WC gives Ti₆AsPO [Cm, #8] a conventional cell volume (Z = 2) of 251.8 Å³.

rev-vdW-DF2 gives ordered Hf₀.₂₅Zr₀.₇₅S₂ [C2/m, #12] a unit cell volume (24 atoms) of 536.7 Å³ and a volume per atom of 22.36 Å³.

r²SCAN+rVV10 gives RbTl₂BrCl₂ [P4/mmm, #123] a unit-cell volume (6 atoms) of 174.8 Å³.

r²SCAN gives PtGa [P2₁3, #198] a unit cell volume (8 atoms) of 119.0 Å³.

r²SCAN predicts that Mn₂RhSe₄ [Cm, #8] has a conventional cell volume (Z = 2) of 281.4 Å³.

PBE gives LuNiB₂ [Pnma, #62] a volume of the unit cell of 179.5 Å³ and a number of formula units Z of 4.

r²SCAN gives Cs₄NaPbNS₃ [P1̄, #2] a volume of the conventional unit cell (20 atoms) of 720.0 Å³ and a volume per atom of 36.00 Å³.

PET-OMat-S (machine-learned potential) predicts that Fe₅S₆ [P3̄1c, #163] has a unit cell volume (Z = 2) of 291.3 Å³.